Q: What does r²SCAN give for YCu8In3 (R3m)?
A: The absorption of a small sphere in water (400 to 700 nm) is 14 μm²/μm³ and the absorption of a small sphere in water (700 to 1350 nm) is 3.0 μm²/μm³.

Q: What does r²SCAN give for CaPdZnGa (No. 160)?
A: The absorption of a small sphere in water (400 to 700 nm) is 39 μm²/μm³ and the absorption of a small sphere in water (700 to 1350 nm) is 4.6 μm²/μm³.

Task: estimate the r²SCAN result for Sr4MgGa2 (No. 166).
Answer: absorption of a small sphere in water (400 to 700 nm) 25 μm²/μm³ and absorption of a small sphere in water (700 to 1350 nm) 7.9 μm²/μm³

Q: What does r²SCAN give for Ni2Cu6Au (R-3m)?
A: The absorption of a small sphere in water (400 to 700 nm) is 18 μm²/μm³ and the absorption of a small sphere in water (700 to 1350 nm) is 4.4 μm²/μm³.

Q: What does r²SCAN give for Y4NiRh3 (Pmmm)?
A: The absorption of a small sphere in water (400 to 700 nm) is 23 μm²/μm³ and the absorption of a small sphere in water (700 to 1350 nm) is 6.3 μm²/μm³.

Q: What does r²SCAN give for Ti6TaIr5 (No. 65)?
A: The absorption of a small sphere in water (400 to 700 nm) is 12 μm²/μm³ and the absorption of a small sphere in water (700 to 1350 nm) is 3.1 μm²/μm³.

Q: What does r2SCAN+rVV10 give for Ba2AgSe3 (No. 63)?
A: The absorption of a small sphere in water (400 to 700 nm) is 2.0 μm²/μm³ and the absorption of a small sphere in water (700 to 1350 nm) is 16 μm²/μm³.

Q: What does r²SCAN give for LaCuP2 (Fmm2)?
A: The absorption of a small sphere in water (400 to 700 nm) is 9.4 μm²/μm³ and the absorption of a small sphere in water (700 to 1350 nm) is 5.0 μm²/μm³.